Compound & Symmetry & Case & Theory & Remark & Result \\
\hline
Ca2BiO2(AsO4) & Cmc21 & Sn on Bi's site & HSE06 & - & (+1/0) donor level above the valence band 2.13 eV; (+1/0) donor level below the conduction band 2.40 eV; (0/-1) acceptor level above the valence band 2.41 eV; (0/-1) acceptor level below the conduction band 2.12 eV \\
CsMgH3 & R-3m & Zn_Mg defect, Wyckoff position 3b at (0, 0, 0.5) & r2SCAN with HSE06 band edges & - & (+2/0) transition level above the valence band 1.76 eV; (+2/0) transition level below the conduction band 1.91 eV \\
amorphous La2Hf2O7 & - & Ti on Hf's site, mean over sites & HSE06 & this method failed its lab check; a learned potential made the glass & (+1/0) donor level above the valence band 0.80 eV; (+1/0) donor level below the conduction band 4.53 eV; (0/-1) acceptor level above the valence band 3.96 eV; (0/-1) acceptor level below the conduction band 1.37 eV \\
B & Pnnm & B vacancy, site 4g at 0.33 0.98 0 & r2SCAN with HSE06 band edges & - & (+1/0) donor level above the valence band 1.09 eV; (+1/0) donor level below the conduction band 1.12 eV; (0/-1) acceptor level above the valence band 2.02 eV; (0/-1) acceptor level below the conduction band 0.20 eV \\
fluorite CaF2 & - & V_F defect & DD-RSH-CAM & - & (+1/0) donor level above the valence band 10.43 eV; (+1/0) donor level below the conduction band 2.91 eV; (0/-1) acceptor level above the valence band 11.44 eV; (0/-1) acceptor level below the conduction band 1.91 eV \\
α-Al2O3 & R-3c & C_Al–Ge_Al complex & r2SCAN & C_Al–Ge_Al(-2) has rearranged away from the named sites; the host may rearrange around C_Al–Ge_Al(-2); C_Al–Ge_Al(-3) has rearranged away from the named sites; the host may rearrange around C_Al–Ge_Al(-3) & (-2/-3) triple acceptor level above the valence band 5.28 eV \\
Zn2SnSiP4 & I-4 & Zn on Sn's site & r2SCAN with HSE06 band edges & further charges may be stable & (0/-1) acceptor level above the valence band 0.17 eV; (0/-1) acceptor level below the conduction band 1.78 eV; (-1/-2) double acceptor level above the valence band 0.51 eV; (-1/-2) double acceptor level below the conduction band 1.44 eV \\
BaCu2O2 & I41/amd & interstitial H & r2SCAN with HSE06 band edges & - & (+1/0) donor level above the valence band 1.72 eV; (+1/0) donor level below the conduction band 0.86 eV; (0/-1) acceptor level above the valence band 1.94 eV; (0/-1) acceptor level below the conduction band 0.65 eV \\
HfZrO4 & Pc & Al on Zr's site next to a vacancy of O, an ordered alloy & PBE0 & - & (+2/+1) double donor level above the valence band 1.08 eV; (+1/0) donor level above the valence band 4.49 eV; (0/-1) acceptor level above the valence band 4.74 eV; (-1/-3) transition level above the valence band 5.94 eV \\
MgAl2Se4 & R-3m & V_Al defect & r2SCAN+rVV10 with HSE06 band edges & further charges may be stable & (+1/-1) transition level above the valence band 0.68 eV; (+1/-1) transition level below the conduction band 1.40 eV; (-1/-2) double acceptor level above the valence band 1.01 eV; (-1/-2) double acceptor level below the conduction band 1.07 eV; (-2/-3) triple acceptor level above the valence band 1.27 eV; (-2/-3) triple acceptor level below the conduction band 0.81 eV \\
LaLuO3 & Pnma & F_O defect, direct coordinates 0.45 0.25 0.62, Wyckoff symbol 4c & HSE06 & further charges may be stable & (+1/-1) transition level above the valence band 5.37 eV; (+1/-1) transition level below the conduction band 0.99 eV \\
scheelite-type SrCrO4 & - & P_Cr defect & r2SCAN with HSE06 band edges & further charges may be stable & (0/-1) acceptor level above the valence band 1.95 eV; (0/-1) acceptor level below the conduction band 1.90 eV \\
NdMoO4Br & P-1 & Nb_Mo defect, Wyck. 2i, x/a = 0.27, y/b = 0.59, z/c = 0.63 & r2SCAN with HSE06 band edges & further charges may be stable; 4f levels left out & (0/-1) acceptor level above the valence band 1.08 eV; (0/-1) acceptor level below the conduction band 1.99 eV \\
C8H4F3N & P2_1/c & V_F defect, Wyckoff position 4e at (0.2, 0.61, 0.25) & DD-RSH-CAM & - & (+1/0) donor level above the valence band 2.27 eV; (+1/0) donor level below the conduction band 4.42 eV; (0/-1) acceptor level above the valence band 5.59 eV; (0/-1) acceptor level below the conduction band 1.10 eV \\
ordered Sr0.75Ca0.25O & Cmmm & V_Sr defect, on the 2a site, fractional coordinates 0, 0, 0 & r2SCAN with HSE06 band edges & further charges may be stable & (-1/-2) double acceptor level above the valence band 1.16 eV; (-1/-2) double acceptor level below the conduction band 3.66 eV \\
C-type Sc2O3 & - & Mg_Sc–Mg_Sc complex & PBE0 & the host may rearrange around Mg_Sc–Mg_Sc(+1) & (+1/0) donor level above the valence band 1.06 eV \\
Ba4Ga2O7 & P2_1/c & Ga_i defect & HSE06 & - & (-2/-3) triple acceptor level above the valence band 4.84 eV; (-2/-3) triple acceptor level below the conduction band 0.20 eV \\
CdZn2S3 & Cc & S_Cd defect & r2SCAN with HSE06 band edges & - & (+2/+1) double donor level above the valence band 0.10 eV; (+2/+1) double donor level below the conduction band 2.72 eV; (+1/0) donor level above the valence band 0.79 eV; (+1/0) donor level below the conduction band 2.03 eV; (0/-1) acceptor level above the valence band 1.84 eV; (0/-1) acceptor level below the conduction band 0.97 eV \\
In3AsP2 & Cc & Se_P defect, on the 4a site, fractional coordinates 0.38, 0.42, 0.13 & r2SCAN+rVV10 with HSE06 band edges & - & (+1/0) donor level above the valence band 1.06 eV; (+1/0) donor level below the conduction band 0.01 eV \\
SiO2 & Cc & Al_Si defect, on the 4a site, fractional coordinates 0, 0.13, 0 & DD-RSH-CAM & further charges may be stable & (0/-1) acceptor level above the valence band 4.02 eV; (0/-1) acceptor level below the conduction band 7.04 eV \\
Sr3Al3Ge2SbO14 & P321 & Mn_Sb defect & r2SCAN with HSE06 band edges & further charges may be stable & (+1/0) donor level above the valence band 1.04 eV; (+1/0) donor level below the conduction band 4.43 eV; (0/-1) acceptor level above the valence band 1.49 eV; (0/-1) acceptor level below the conduction band 3.98 eV; (-1/-2) double acceptor level above the valence band 4.60 eV \\
Ba(AsF6)F & P-1 & F_i defect & HSE06 & - & (+1/0) donor level above the valence band 0.97 eV; (+1/0) donor level below the conduction band 5.42 eV; (0/-1) acceptor level above the valence band 2.14 eV; (0/-1) acceptor level below the conduction band 4.25 eV \\
orthorhombic MoO3 & - & Nb_Mo defect & r2SCAN+rVV10 with HSE06 band edges & further charges may be stable & (+3/+2) triple donor level above the valence band 0.14 eV; (+3/+2) triple donor level below the conduction band 3.13 eV; (+2/0) transition level above the valence band 1.16 eV; (+2/0) transition level below the conduction band 2.12 eV; (0/-1) acceptor level above the valence band 1.17 eV; (0/-1) acceptor level below the conduction band 2.10 eV \\
CaAl2O4 & P2_1/m & Ca_Al defect, Wyckoff position 2e at (0.35, 0.25, 0.87) & HSE06 & further charges may be stable & (0/-1) acceptor level above the valence band 0.79 eV; (0/-1) acceptor level below the conduction band 6.09 eV \\
LaRhO3 & Pnma & Rh vacancy & r2SCAN with HSE06 band edges & further charges may be stable & (-2/-3) triple acceptor level above the valence band 0.46 eV; (-2/-3) triple acceptor level below the conduction band 1.67 eV \\
β-Mg2V2O7 & - & O_i defect & HSE06 & - & (+2/+1) double donor level above the valence band 1.28 eV; (+2/+1) double donor level below the conduction band 3.19 eV; (+1/0) donor level above the valence band 1.64 eV; (+1/0) donor level below the conduction band 2.82 eV; (0/-2) transition level above the valence band 2.94 eV; (0/-2) transition level below the conduction band 1.53 eV \\
luzonite-type Ga0.75Al0.25As & - & As_Al defect & r2SCAN with HSE06 band edges & - & (+2/+1) double donor level above the valence band 0.51 eV; (+2/+1) double donor level below the conduction band 1.15 eV; (+1/0) donor level above the valence band 0.97 eV; (+1/0) donor level below the conduction band 0.69 eV \\
CaMgP2O7 & P-1 & Mg_Ca defect & r2SCAN with HSE06 band edges & - & (+1/0) donor level above the valence band 1.31 eV; (+1/0) donor level below the conduction band 5.90 eV \\
orthorhombic LaScO3 & Pnma & interstitial H & HSE06 & - & (+1/-1) transition level above the valence band 4.06 eV; (+1/-1) transition level below the conduction band 1.78 eV \\
4M-YSeF & - & N_Se defect, Wyckoff position 2e at (0.59, 0.25, 0.77) & DD-RSH-CAM & - & (+1/0) donor level above the valence band 1.08 eV; (+1/0) donor level below the conduction band 2.63 eV; (0/-1) acceptor level above the valence band 1.10 eV; (0/-1) acceptor level below the conduction band 2.61 eV \\
CuHg2InS4 & Pmn2_1 & Sn_In defect & r2SCAN with HSE06 band edges & - & (+1/0) donor level above the valence band 0.72 eV; (+1/0) donor level below the conduction band 0.00 eV \\
CuAu-ordered GaAs0.5P0.5 & - & O_P defect & r2SCAN with HSE06 band edges & further charges may be stable & (+1/-1) transition level above the valence band 0.99 eV; (+1/-1) transition level below the conduction band 0.91 eV \\